## ThRuP (No. 62)
r2SCAN, for the best-conducting or the mean polarisation results
remark: above a zero of ε1 at 0.53 eV that is too damped to count
lowest plasmon resonance energy (max-conductivity or avg. polarization): 16.64 eV

## MgAuGa (No. 62)
r2SCAN, for the best-conducting or the mean polarisation results
lowest plasmon resonance energy (max-conductivity or avg. polarization): 12.59 eV

## Si9Sb (I-4m2)
r2SCAN+rVV10, for the best-conducting or the mean polarisation results
lowest plasmon resonance energy (max-conductivity or avg. polarization): 17.10 eV

## palladium monogermanide (No. 198)
r2SCAN, for the best-conducting or the mean polarisation results
lowest plasmon resonance energy (max-conductivity or avg. polarization): 17.35 eV

## Mg2HgGa (Fm-3m)
r2SCAN, for the best-conducting or the mean polarisation results
lowest plasmon resonance energy (max-conductivity or avg. polarization): 11.36 eV

## Sr2Mg3Ag (No. 166), wavelength: 300, thickness: 10
PBE, for the best-conducting or the mean polarisation results
lowest plasmon resonance energy (max-conductivity or avg. polarization): 8.55 eV

## Cr3GeC (No. 63), wavelength: 633, thickness: 10
PBEsol, for the best-conducting or the mean polarisation results
remark: above a zero of ε1 at 0.95 eV that is too damped to count
lowest plasmon resonance energy (max-conductivity or avg. polarization): 22.86 eV

## Sc2Cd6SnC (No. 166), wavelength: 600, thickness: 10
PBEsol, for the best-conducting or the mean polarisation results
lowest plasmon resonance energy (max-conductivity or avg. polarization): 8.80 eV

## ε-dititanium nitride
r2SCAN+rVV10, for the best-conducting or the mean polarisation results
lowest plasmon resonance energy (max-conductivity or avg. polarization): 9.38 eV

## Y7In3C2 (No. 65)
r2SCAN, for the best-conducting or the mean polarisation results
lowest plasmon resonance energy (max-conductivity or avg. polarization): 13.18 eV

## TiRuGe (No. 46)
r2SCAN, for the best-conducting or the mean polarisation results
remark: above a zero of ε1 at 0.19 eV that is too damped to count
lowest plasmon resonance energy (max-conductivity or avg. polarization): 21.17 eV

## YPt2Al2 (No. 129)
r2SCAN, for the best-conducting or the mean polarisation results
lowest plasmon resonance energy (max-conductivity or avg. polarization): 16.25 eV